Simulation summary

| compound | symmetry | system | theory | result |
|---|---|---|---|---|
| orthorhombic ordered Mg₀.₅Cd₀.₅O | No. 59 | - | DFT (r2SCAN) | lowest optical phonon at the zone centre (negative if imaginary) 97.28 cm⁻¹; mean lattice thermal conductivity at 300 K 6.717 W/(m K); mean lattice thermal conductivity at 300 K with a single isotope of each element 6.776 W/(m K) |
| tetragonal Sc₅RuAl₄ | No. 123 | - | PET-MAD-S 1.6 (machine-learned potential) | lowest optical phonon at the zone centre (negative if imaginary) 87.04 cm⁻¹ |
| tetragonal HfZr₂Cu | No. 123 | -0.8% biaxial strain in the (001) plane | DFT-PBEsol | lowest optical phonon at the zone centre (negative if imaginary) 93.76 cm⁻¹ |
| KHBr2 | R-3m | - | hybrid DFT (HSE06) | lowest optical phonon at the zone centre (negative if imaginary) 51.40 cm⁻¹ |
| VCo3Te4 | P-43m | - | DFT (LDA) | lowest optical phonon at the zone centre (negative if imaginary) 70.98 cm⁻¹ |
| hexagonal ScCu₂Al₃ | No. 191 | - | DFT-PBEsol | lowest optical phonon at the zone centre (negative if imaginary) 62.93 cm⁻¹ |
| trigonal Ga₅AlP₆ | No. 157 | - | DFT (r2SCAN) | lowest optical phonon at the zone centre (negative if imaginary) 84.90 cm⁻¹; mean lattice thermal conductivity at 300 K 67.72 W/(m K); lattice thermal conductivity across the c axis at 300 K 68.74 W/(m K); lattice thermal conductivity along the c axis at 300 K 65.69 W/(m K); mean lattice thermal conductivity at 300 K with a single isotope of each element 69.89 W/(m K) |
| K2SnSTe2 | P3m1 | - | DFT (r2SCAN) | lowest optical phonon at the zone centre (negative if imaginary) 36.65 cm⁻¹ |